Computed values

With r²SCAN+U, we obtain for the zinc manganese oxide Zn2Mn3O8 (#31) a shear modulus of 64.5 GPa, a Young's modulus of 171 GPa, a Poisson ratio of 0.33, a density of 5.33 g/cm³, a hydrostatic bulk modulus of 159 GPa and a universal anisotropy index of 1.7. Measurements on Zn2Mn3O8 (ordered spinel) find a density of 5.06 g/cm³ (X-ray density).

Calculations on Nb8Ir (Fmmm) with LDA yield a density of states within about 0.2 eV of the Fermi level of 0.842 states/eV per atom.

Calculations on the lithium yttrium vanadium sulfide Li3Y3VS8 (#166) with r2SCAN yield a volume of 20.7 Å³/atom.

Calculations on Al3SbTe3 (Pmm2) with r²SCAN+D4 yield a net moment of 0.00 μB/atom.